{"compound": "Tl₂Cu₂ZrS₄", "space_group": "C2/m", "method": "r2SCAN shifted to the HSE06 gap", "n(589 nm) at 7° from c": 3.29, "refractive index n_b at 589 nm": 3.43, "589 nm index of refraction with vibration direction approximately normal to (100)": 3.91}
{"compound": "Cs₃Na₂NpS₆", "space_group": "C2/m", "method": "r2SCAN+rVV10 shifted to the HSE06 gap", "refractive index at 589 nm in a direction 23° from the a axis": 2.73, "refractive index n_b at 589 nm": 2.77, "n(589 nm) at 39° from c": 2.83}
{"compound": "BiCdS2Br", "space_group": "C2/m", "method": "r2SCAN shifted to the HSE06 gap", "n(589 nm) at 37° from c": 2.77, "refractive index at 589 nm in a direction 38° from the a axis": 3.03, "refractive index n_b at 589 nm": 3.15}
{"compound": "Cu₂ZrSe₃", "space_group": "C2/m", "method": "r2SCAN shifted to the HSE06 gap", "refractive index n_b at 589 nm": 3.50, "refractive index at 589 nm in a direction 4° from the a axis": 3.53, "refractive index at 589 nm for light polarized nearly perpendicular to the ab plane": 3.85}
{"compound": "C₁₇H₁₁N₃O₃", "space_group": "P2₁", "method": "r2SCAN+rVV10 shifted to the HSE06 gap", "refractive index at 589 nm in a direction 21° from the a axis": 1.66, "refractive index n_b at 589 nm": 2.10, "n(589 nm) at 16° from c": 2.55}
{"compound": "K₂TeBr₂Cl₄", "space_group": "I4/m", "method": "r2SCAN+rVV10 shifted to the HSE06 gap", "ordinary index n_o at 589 nm (E ⊥ c)": 2.12, "refractive index along the c axis at 589 nm": 2.36}
{"compound": "NaHg(SO₄)F", "space_group": "C2/c", "method": "r2SCAN shifted to the HSE06 gap", "refractive index at 589 nm in a direction 7° from the a axis": 1.64, "refractive index n_b at 589 nm": 1.70, "refractive index at 589 nm for light polarized nearly perpendicular to the ab plane": 1.72}
{"compound": "FrCuBr₃", "space_group": "I4/mmm", "method": "r2SCAN+rVV10 shifted to the HSE06 gap", "ordinary index n_o at 589 nm (E ⊥ c)": 0.83, "refractive index along the c axis at 589 nm": 1.91}
{"compound": "cadmium pyrophosphate (Cd₂P₂O₇)", "space_group": "P1̄", "method": "r2SCAN shifted to the HSE06 gap", "refractive index at 589 nm for light polarized nearly perpendicular to the ab plane": 1.72, "RI at 589 nm (vibration direction 10° from b)": 1.74, "refractive index at 589 nm in a direction 20° from the a axis": 1.74}
{"compound": "AgPtGaO₄", "space_group": "Imma", "method": "r2SCAN shifted to the HSE06 gap", "a-axis refractive index at 589 nm": 2.51, "refractive index n_b at 589 nm": 2.70, "refractive index along the c axis at 589 nm": 2.57}
{"compound": "KHgPuS₃", "space_group": "Cmcm", "method": "r2SCAN+rVV10 shifted to the HSE06 gap", "a-axis refractive index at 589 nm": 2.76, "refractive index n_b at 589 nm": 2.34, "refractive index along the c axis at 589 nm": 2.75}
{"compound": "K3BrF2", "space_group": "Immm", "method": "r2SCAN+rVV10 shifted to the HSE06 gap", "a-axis refractive index at 589 nm": 1.52, "refractive index n_b at 589 nm": 1.52, "refractive index along the c axis at 589 nm": 1.51}